Simulation summary

cubic RuTe2 (ruthenium ditelluride) (space group Pa-3) by GGA-PBE → unit cell volume 269.7 Å³, number of formula units Z 4
monoclinic TeAsI (space group C2/m) by rev-vdW-DF2 → unit cell volume 380.4 Å³, number of formula units Z 4, volume per atom 31.70 Å³
monoclinic Cd3ZnS2Se2 (space group Pm) by GGA-PBE → unit cell volume (8 atoms) 210.6 Å³
orthorhombic CsCuCdS2 (space group Cmme) by vdW-DF2 → unit cell volume 602.9 Å³, number of atoms in the cell 20
trigonal In3Al3Sb5As (space group P3m1) by PET-OMAD-S (machine-learned potential) → unit cell volume 368.1 Å³, number of formula units Z 1, volume per atom 30.67 Å³
triclinic C23H30O9 (space group P1) by r²SCAN+rVV10 → unit cell volume (Z = 1) 548.1 Å³, volume per atom 8.840 Å³
trigonal Al5InN6 (space group P31m) by PET-OMAD-S (machine-learned potential) → unit cell volume 134.3 Å³, number of formula units Z 1, volume per atom 11.19 Å³
monoclinic MoTiSn2Se8 (space group C2/m) by PET-OMat-S (machine-learned potential) → unit cell volume (24 atoms) 632.6 Å³
tetragonal BaZrIr (space group P4/nmm) by r²SCAN → unit cell volume (6 atoms) 169.6 Å³, volume per atom 28.27 Å³
rhombohedral Ga2O3 (gallium oxide) (space group R3m) by LAK → unit cell volume (hexagonal axes, 15 atoms) 157.8 Å³, volume per atom 10.52 Å³
rhombohedral sodium azide by r²SCAN → unit cell volume (hexagonal axes, 12 atoms) 170.2 Å³
trigonal Ir2H (space group P-31m) by r²SCAN → unit cell volume 93.60 Å³, number of atoms in the cell 9
orthorhombic Mo3Mn3B4 (space group Amm2) by r²SCAN → unit cell volume (20 atoms) 205.4 Å³
CuAuO2 (space group P21/c) by r²SCAN+U → unit cell volume 104.6 Å³, number of atoms in the cell 8
rhombohedral AuGaTe2 (space group R-3m) by SCAN → unit cell volume (hexagonal axes) 283.1 Å³, number of atoms in the cell 12
Ga3As2Sb (space group I-4m2) by DFT-LDA → unit cell volume (12 atoms) 288.6 Å³
orthorhombic VNiIrPt (space group Pmmm) by PET-OMat-S (machine-learned potential) → unit cell volume 54.01 Å³, number of atoms in the cell 4, volume per atom 13.50 Å³
tetragonal HfZr4N4 (space group I4/m) by r²SCAN → unit cell volume 240.1 Å³, number of formula units Z 2
trigonal NaIrS2 (space group P3m1) by r²SCAN → unit cell volume (Z = 1) 77.97 Å³, volume per atom 19.49 Å³
rhombohedral TiMoCSi (space group R3m) by r²SCAN → unit cell volume (hexagonal axes, 12 atoms) 156.6 Å³, volume per atom 13.05 Å³
orthorhombic Ta2WZrSi4 (space group Pmm2) by GGA-PBE → unit cell volume (Z = 1) 130.9 Å³
SnO2 (space group I-42d) by r²SCAN → unit cell volume 268.3 Å³, number of formula units Z 4, volume per atom 22.36 Å³
cubic K3BiF6 (space group Fm-3m) by HSE → unit cell volume (40 atoms) 861.6 Å³
tetragonal Sc2TiZnN (space group P4/mmm) by r²SCAN+D3(BJ) → unit cell volume 77.21 Å³, number of atoms in the cell 5, volume per atom 15.44 Å³
hexagonal Sc3PtGa5 (space group P-62m) by r²SCAN → unit cell volume 156.6 Å³, number of atoms in the cell 9
monoclinic Bi2Te2O (space group C2/m) by HSE06+D3(BJ) → unit cell volume (10 atoms) 256.0 Å³
monoclinic MgOF (space group C2/m) by PBE0-1/3 → unit cell volume (Z = 4) 116.8 Å³
monoclinic Ni4Au2Cu2Ag (space group Cm) by MACE-MPA-0 (machine-learned potential) → unit cell volume 243.7 Å³, number of formula units Z 2
Sc3Os2Au (space group P4/mmm) by HSE → unit cell volume (6 atoms) 103.7 Å³
rhombohedral Ba3Lu4O9 (space group R32) by r²SCAN → unit cell volume (hexagonal axes) 775.7 Å³, number of atoms in the cell 48
Ir7Sn (space group Fm-3m) by GGA-PBEsol → unit cell volume (32 atoms) 468.7 Å³
Zr2CN (space group P4/mmm) by AM05 → unit cell volume 49.16 Å³, number of formula units Z 1, volume per atom 12.29 Å³